First-principles data

1. orthorhombic Mn2VO5 in Pnma, orthorhombic: r²SCAN+U calculated least direct gap 0.53 eV
2. ScZrRuPt in F-43m, +1% biaxial strain in the (001) plane: PBEsol+DMFT largest lasting moment of a d shell in the paramagnet 0.101 μB, largest instantaneous moment of a d shell 1.469 μB, mass enhancement of the quasiparticles 1.061
3. La2MoN4 in P21/c: r²SCAN electrons per atom (filled shells, La 5d) 1.3, band centre from the valence band top (filled shells, La 5d) -2.34 eV, electrons per atom (filled shells, La 4f) 0.2, band centre from the valence band top (filled shells, La 4f) -1.41 eV, electrons per atom (filled shells, Mo 4d) 3.8, band centre from the valence band top (filled shells, Mo 4d) -3.53 eV
4. tetragonal ZrSiAs in P4/nmm, tetragonal: r²SCAN formation energy -0.8 eV/atom
5. orthorhombic Eu2SnS4 in Pbam, orthorhombic: r²SCAN+rVV10 largest spin moment within a sphere 6.67 μB, best other order less best altermagnet -11 meV per magnetic atom
6. monoclinic Zn2SO4 in P2/c, monoclinic: r²SCAN+D3(BJ) density 3.943 g/cm³, mean distance to the nearest neighbour 1.648 Å, lattice constant a 5.473 Å, lattice constant b 4.336 Å, lattice constant c 8.066 Å, β of the conventional cell 93.64 °
7. monoclinic HgCdO2 in C2/m, monoclinic, Hg vacancy: r²SCAN with HSE06 band edges (remark: The perfect crystal gains by a distortion that a defect or a carrier set off in another calculation, so it is probably unstable at 0 K, and these numbers are for the undistorted form) transition level above valence band (+2/+1) 0.51 eV, transition level below conduction band (+2/+1) 1.42 eV, transition level above valence band (+1/0) 1.64 eV, transition level below conduction band (+1/0) 0.30 eV, transition level above valence band (0/-2) 1.70 eV, transition level below conduction band (0/-2) 0.24 eV
8. Pt(SO4)2 in C2/m: r²SCAN+rVV10 magnetic moment 0.0 μB/atom
9. orthorhombic BAl6P2As5 in Imm2, orthorhombic, under biaxial strain of +1% in the (001) plane, other dimensions fixed: GFN1-xTB (tight binding) energy relative to the unstrained cell 2.034 meV/atom, mean in-plane stress, positive in tension 1.581 GPa
10. monoclinic NaGa(SO4)2 in C2/m, monoclinic: r²SCAN energy above hull 0.0 meV/atom, cohesive energy 4.45 eV/atom, density 3.31 g/cm³
11. orthorhombic Cs2AgTaSe4 in Fddd, orthorhombic: PBEsol longest distance from Ag to its first shell of neighbours 2.613 Å
12. K2CuP2O7 in Pnma: r²SCAN shifted to the HSE06 gap refractive index at long wavelengths 1.56, electronic permittivity 2.45, refractive index at 589 nm 1.58, birefringence at long wavelengths 0.087, birefringence at 589 nm 0.105, Abbe number 42
13. hexagonal ZnIn2S4 in P-3m1, trigonal, temperature: 300 K: r²SCAN+rVV10 median free path (heat carriers) 32 nm, median speed (heat carriers) 2.1 km/s, median lifetime (heat carriers) 15 ps
14. monoclinic NpPuO5 in C2/c, monoclinic: r²SCAN site moments (Np) 1.58 μB, site moments (Pu) 2.74 μB
15. hexagonal Sc4CuC2Sb in P-6m2, hexagonal: r²SCAN field gradient Vzz (Cu) 1.79 ×10²¹ V/m², field gradient's asymmetry (Cu) 0.00, quadrupole coupling size (Cu) 9.54 MHz, highest NQR line (Cu) 4.77 MHz, field gradient Vzz (C) 0.61 ×10²¹ V/m², field gradient's asymmetry (C) 0.00
16. Tl2CdNpS4 in P2/m: r²SCAN+rVV10 shifted to the HSE06 gap refractive index at 589 nm (nearly perpendicular to the bc plane) 3.01, refractive index at 589 nm (along b) 3.09, refractive index at 589 nm (at 10° from c) 3.19